Simulation summary

Calculations on the point defect K$_{i}$ in KNd(SO$_4$)$_2$·H$_2$O (No. 14) with r²SCAN with HSE06 band edges (remark: further charges may be stable) yield an unpaired electron number in the q = +1 state of 0.00 and an unpaired electron number in the q = 0 state of 1.